a-Zr0.75Lu0.16Y0.09O1.875 by r2SCAN with HSE06's shift (remark: a learned potential made the glass) => calculated Tauc gap 5.075 eV, RI at 633 nm 2.152
amorphous Si69Ca26Y5 oxynitride with 64% N by r2SCAN with HSE06's shift (remark: a learned potential made the glass) => calculated Tauc gap 4.675 eV, RI at 633 nm 1.902
a-B0.65Si0.35O1.675 by r2SCAN with HSE06's shift (remark: a learned potential made the glass) => calculated Tauc gap 8.250 eV, RI at 633 nm 1.451
a-As38Ge29Se33 by r2SCAN with HSE06's shift (remark: a learned potential made the glass; this method failed a lab check: Tauc gap, between like materials) => calculated Tauc gap 0.910 eV
a-SiYOxNy (Si:Y = 95:5, O:N = 30:70) by r2SCAN with HSE06's shift (remark: a learned potential made the glass) => calculated Tauc gap 4.783 eV, RI at 633 nm 1.914
a-Al0.5Si0.28Y0.12B0.1O1.64 by r2SCAN with HSE06's shift (remark: a learned potential made the glass) => calculated Tauc gap 6.32 eV, RI at 633 nm 1.652
a-AlHfOxNy (Al:Hf = 92:8, O:N = 83:17) by r2SCAN with HSE06's shift (remark: a learned potential made the glass) => calculated Tauc gap 4.925 eV, RI at 633 nm 1.803
amorphous Sn69Zn31 oxide by r2SCAN with HSE06's shift (remark: a learned potential made the glass) => calculated Tauc gap 2.249 eV, RI at 633 nm 2.065
a-Ge28Sb14Se24Te34 by r2SCAN with HSE06's shift (remark: a learned potential made the glass; this method failed a lab check: Tauc gap, between like materials) => calculated Tauc gap 0.807 eV
a-Hf0.34Al0.33Zr0.33O1.835 by r2SCAN with HSE06's shift (remark: a learned potential made the glass) => calculated Tauc gap 5.483 eV, RI at 633 nm 2.015
a-Ta0.62Hf0.17Ge0.11Si0.1O2.31 by r2SCAN with HSE06's shift (remark: a learned potential made the glass) => calculated Tauc gap 4.881 eV, RI at 633 nm 1.977
a-Ti0.69Hf0.25Al0.06O1.97 by r2SCAN with HSE06's shift (remark: a learned potential made the glass) => calculated Tauc gap 4.07 eV, RI at 633 nm 2.291
a-AlSiBOxNy (Al:Si:B = 78:16:6, O:N = 65:35) by r2SCAN with HSE06's shift (remark: a learned potential made the glass) => calculated Tauc gap 4.910 eV, RI at 633 nm 1.802
a-SiCaOxNy (Si:Ca = 53:47, O:N = 63:37) by r2SCAN with HSE06's shift (remark: a learned potential made the glass) => calculated Tauc gap 4.919 eV, RI at 633 nm 1.813
a-Si0.5Al0.25P0.25O2 by r2SCAN with HSE06's shift (remark: a learned potential made the glass) => calculated Tauc gap 7.18 eV, RI at 633 nm 1.501
amorphous Ta84Sc10Mg6 oxide by r2SCAN with HSE06's shift (remark: a learned potential made the glass) => calculated Tauc gap 4.710 eV, RI at 633 nm 2.102
amorphous Si66Mg34 oxynitride with 21% N by r2SCAN with HSE06's shift (remark: a learned potential made the glass) => calculated Tauc gap 5.644 eV, RI at 633 nm 1.667
a-SiAlOxNy (Si:Al = 87:13, O:N = 78:22) by r2SCAN with HSE06's shift (remark: a learned potential made the glass) => calculated Tauc gap 5.637 eV, RI at 633 nm 1.625
a-Bi0.6Zr0.4O1.7 by r2SCAN with HSE06's shift (remark: a learned potential made the glass) => calculated Tauc gap 3.484 eV, RI at 633 nm 2.290
a-SiZrOxNy (Si:Zr = 75:25, O:N = 44:56) by r2SCAN with HSE06's shift (remark: a learned potential made the glass) => calculated Tauc gap 3.876 eV, RI at 633 nm 1.998
a-Se53Si47 by r2SCAN with HSE06's shift (remark: a learned potential made the glass; this method failed a lab check: Tauc gap, between like materials) => calculated Tauc gap 1.962 eV
a-Ta0.95La0.05O2.45 by r2SCAN with HSE06's shift (remark: a learned potential made the glass) => calculated Tauc gap 4.609 eV, RI at 633 nm 2.118
a-Ge5Se81Si14 by r2SCAN with HSE06's shift (remark: a learned potential made the glass; this method failed a lab check: Tauc gap, between like materials) => calculated Tauc gap 1.746 eV
amorphous TiO$_{2}$–La$_{2}$O$_{3}$–Nb$_{2}$O$_{5}$ (88.3 mol% TiO$_{2}$, 7.3 mol% La$_{2}$O$_{3}$, 4.5 mol% Nb$_{2}$O$_{5}$) by r2SCAN with HSE06's shift (remark: a learned potential made the glass) => calculated Tauc gap 4.039 eV, RI at 633 nm 2.371
a-SiAlOxNy (Si:Al = 53:47, O:N = 59:41) by r2SCAN with HSE06's shift (remark: a learned potential made the glass) => calculated Tauc gap 5.034 eV, RI at 633 nm 1.766
a-HfSiOxNy (Hf:Si = 55:45, O:N = 92:8) by r2SCAN with HSE06's shift (remark: a learned potential made the glass) => calculated Tauc gap 5.040 eV, RI at 633 nm 1.882
a-Hf0.42Ti0.31Ta0.27O2.135 by r2SCAN with HSE06's shift (remark: a learned potential made the glass) => calculated Tauc gap 4.303 eV, RI at 633 nm 2.197
a-Ta0.73Ti0.22Bi0.05O2.34 by r2SCAN with HSE06's shift (remark: a learned potential made the glass) => calculated Tauc gap 4.338 eV, RI at 633 nm 2.178
a-Hf0.82W0.18O2.18 by r2SCAN with HSE06's shift (remark: a learned potential made the glass) => calculated Tauc gap 4.278 eV, RI at 633 nm 2.054
a-Ta0.51Al0.26Ge0.23O2.125 by r2SCAN with HSE06's shift (remark: a learned potential made the glass) => calculated Tauc gap 4.887 eV, RI at 633 nm 1.912
amorphous Ge28As10Se53S9 by r2SCAN with HSE06's shift (remark: a learned potential made the glass; this method failed a lab check: Tauc gap, between like materials) => calculated Tauc gap 1.634 eV
amorphous Ge40Si28Se32 by r2SCAN with HSE06's shift (remark: a learned potential made the glass; this method failed a lab check: Tauc gap, between like materials) => calculated Tauc gap 0.927 eV